First-principles data

crystal; space group; theory; remark; result
GaCuZr; P6_3/mmc, hexagonal; DFT-r2SCAN; -; "unit cell volume 98.81 Å³; number of atoms in the cell 6"
CoTa; P2_1/m, monoclinic; DFT-PBEsol; doubtful: it relaxed to a cell whose proportions differ from the given one's by over 8%; "unit cell volume 55.62 Å³; number of atoms in the cell 4"
Ti3S5Se; P3m1, trigonal; rev-vdW-DF2; -; unit cell volume (Z = 1) 173.4 Å³
Hg4Sn2S3Te3; P3m1; PET-MAD-S 1.6 (machine-learned potential); -; unit cell volume (12 atoms) 308.4 Å³
SrFe9Si5; P63/mmc; DFT-PBE; -; "unit cell volume 416.7 Å³; number of formula units Z 2"
C14 Laves phase Re2Dy; -; DFT-r2SCAN; -; "unit cell volume 221.6 Å³; number of atoms in the cell 12"
Nb2Hf3N5; C2/m, monoclinic; PET-OMAD-S (machine-learned potential); -; "unit cell volume 221.3 Å³; number of formula units Z 2; volume per atom 11.07 Å³"
BiPO4; I4_1/a, tetragonal; DFT-r2SCAN; -; "unit cell volume (24 atoms) 282.0 Å³; volume per atom 11.75 Å³"